Calculated properties

When W2Ru3IrCo2 (space group Pmm2) is calculated with OFR2 (remark: doubtful: it includes the strain energy of another functional's geometry), the ΔH_f is -0.07 eV per atom.
We ran r²SCAN on V2WPd (space group Cmmm) and found that its ΔH_f is -0.11 eV per atom.
We ran r2SCAN+U on RbMgFeF6 (space group Imma) and found that its ΔH_f is -3.17 eV per atom.
We ran r2SCAN+rVV10, corrected for spin-orbit coupling on Pd2MnSn (space group Fm-3m) and found that its ΔH_f is -0.54 eV per atom.
When NaAlSi (space group P4/nmm) is calculated with PBEsol, the ΔH_f is -0.10 eV per atom.
We ran r2SCAN+rVV10 on AgTeSe (space group P1) and found that its ΔH_f is 0.04 eV per atom.
When Ta8Nb2Au (space group C2/m) is calculated with r²SCAN, the ΔH_f is -0.04 eV per atom.
When CoAl2 (space group Fm-3m) is calculated with vdW-DF-C09, the ΔH_f is -0.27 eV per atom.
When Sr2Pd6Sb (space group C2/m) is calculated with r²SCAN, the ΔH_f is -0.61 eV per atom.
When Ni2Mo3O8 (space group P63mc) is calculated with HSE06+D3 (remark: D3 may have made this false), the ΔH_f is -1.77 eV per atom.
We ran r²SCAN on Ti2NbIn (space group Cmcm) and found that its ΔH_f is -0.20 eV per atom.
When MgNiCuZn (space group F-43m) is calculated with LDA, the ΔH_f is -0.16 eV per atom.
When Pb3TaHf2O9 (space group P-3m1) is calculated with PBEsol, the ΔH_f is -2.47 eV per atom.
We ran r²SCAN on Yb2Te4O11 (space group C2/c) and found that its ΔH_f is -1.85 eV per atom.
When Au3TlTiS4 (space group P-43m) is calculated with vdW-DF3-opt2, the ΔH_f is -0.47 eV per atom.
When Ti4MoIn3 (space group P4/mmm) is calculated with r²SCAN, the ΔH_f is -0.24 eV per atom.
We ran r²SCAN on YPdAl (space group P2_1/m) and found that its ΔH_f is -0.90 eV per atom.
When Mg2FeRh4Sn (space group P4/mmm) is calculated with r²SCAN, the ΔH_f is -0.53 eV per atom.
We ran HSE06 on NaBaHfSbO6 (space group P4_2/mmc) and found that its ΔH_f is -2.53 eV per atom.
When Ta5RhPt4 (space group P4/mmm) is calculated with BLYP (remark: doubtful: it includes the strain energy of another functional's geometry), the ΔH_f is -0.52 eV per atom.
We ran r2SCAN+rVV10 on NbTaCr (space group Imma) and found that its ΔH_f is 0.14 eV per atom.
When ScBi3Se4Te2 (space group Cm) is calculated with LDA (remark: doubtful: it includes the strain energy of another functional's geometry), the ΔH_f is -0.62 eV per atom.
When strontium orthostannate (Sr2SnO4) (space group Pbam) is calculated with PBEsol, the ΔH_f is -2.46 eV per atom.
When La2Pd6In (space group P-3m1) is calculated with r²SCAN, the ΔH_f is -0.79 eV per atom.